First-principles data

hexagonal trisodium phosphide, electron transport; HSE06 with spin–orbit coupling; Seebeck coefficient α for a doping density of 1e+18/cm³ at 900 K: -387 uV/K; Seebeck coefficient α for a doping density of 1e+19/cm³ at 900 K: -202 uV/K; Seebeck coefficient α for a doping density of 1e+20/cm³ at 900 K: -73 uV/K
C12H14O16Zn3 [P-1], holes; r2SCAN with spin–orbit coupling (remark: The holes are so heavy that they may hop rather than move in bands, which the calculation assumes); Seebeck coefficient α for a doping density of 1e+18/cm³ at 900 K: 742 uV/K; Seebeck coefficient α for a doping density of 1e+19/cm³ at 900 K: 544 uV/K; Seebeck coefficient α for a doping density of 1e+20/cm³ at 900 K: 344 uV/K; Seebeck coefficient α for a doping density of 1e+21/cm³ at 900 K: 133 uV/K
In2CaAs2 [R-3m], p-type carriers; HSE06 with spin–orbit coupling; Seebeck coefficient α for a doping density of 1e+18/cm³ at 900 K: 196 uV/K; Seebeck coefficient α for a doping density of 1e+19/cm³ at 900 K: 267 uV/K; Seebeck coefficient α for a doping density of 1e+20/cm³ at 900 K: 111 uV/K
MoSi2-type Al2Os, p-type carriers; r2SCAN with spin–orbit coupling (remark: The undoped crystal's own electrons and holes change the coefficient by 10 μV/K or more up to 10¹⁸ per cm³ at 600 K and up to 10¹⁹ at 900 K, and the second set's often at heavier doping and lower temperature too. Those values hang on the gap, and on giving electrons and holes the same relaxation time. HSE06 gives these bands a gap of 1.05 eV); Seebeck coefficient α for a doping density of 1e+18/cm³ at 900 K: 191 uV/K; Seebeck coefficient α for a doping density of 1e+19/cm³ at 900 K: 308 uV/K; Seebeck coefficient α for a doping density of 1e+20/cm³ at 900 K: 232 uV/K; Seebeck coefficient α for a doping density of 1e+21/cm³ at 900 K: 114 uV/K
alpha-Si3N4 [P31c], electrons; r2SCAN with spin–orbit coupling; Seebeck coefficient α for a doping density of 1e+18/cm³ at 900 K: -693 uV/K; Seebeck coefficient α for a doping density of 1e+19/cm³ at 900 K: -495 uV/K; Seebeck coefficient α for a doping density of 1e+20/cm³ at 900 K: -301 uV/K; Seebeck coefficient α for a doping density of 1e+21/cm³ at 900 K: -137 uV/K
AuLaBaSeS2 [Cmcm], electron transport; r2SCAN with spin–orbit coupling; Seebeck coefficient α for a doping density of 1e+18/cm³ at 900 K: -687 uV/K; Seebeck coefficient α for a doping density of 1e+19/cm³ at 900 K: -489 uV/K; Seebeck coefficient α for a doping density of 1e+20/cm³ at 900 K: -292 uV/K; Seebeck coefficient α for a doping density of 1e+21/cm³ at 900 K: -110 uV/K
SnSr4O6 [R-3c], p-type carriers; HSE06 with spin–orbit coupling (remark: The holes are so heavy that they may hop rather than move in bands, which the calculation assumes); Seebeck coefficient α for a doping density of 1e+18/cm³ at 900 K: 896 uV/K; Seebeck coefficient α for a doping density of 1e+19/cm³ at 900 K: 698 uV/K; Seebeck coefficient α for a doping density of 1e+20/cm³ at 900 K: 500 uV/K; Seebeck coefficient α for a doping density of 1e+21/cm³ at 900 K: 301 uV/K
barium fluorogermanate (BaGeF6) [R-3m], p-type carriers; r2SCAN with spin–orbit coupling; Seebeck coefficient α for a doping density of 1e+18/cm³ at 900 K: 795 uV/K; Seebeck coefficient α for a doping density of 1e+19/cm³ at 900 K: 596 uV/K; Seebeck coefficient α for a doping density of 1e+20/cm³ at 900 K: 399 uV/K; Seebeck coefficient α for a doping density of 1e+21/cm³ at 900 K: 204 uV/K
Ta2Mg3O8 [C2/c], electron transport; HSE06 with spin–orbit coupling (remark: The electrons are so heavy that they may hop rather than move in bands, which the calculation assumes); Seebeck coefficient α for a doping density of 1e+18/cm³ at 900 K: -847 uV/K; Seebeck coefficient α for a doping density of 1e+19/cm³ at 900 K: -649 uV/K; Seebeck coefficient α for a doping density of 1e+20/cm³ at 900 K: -450 uV/K; Seebeck coefficient α for a doping density of 1e+21/cm³ at 900 K: -252 uV/K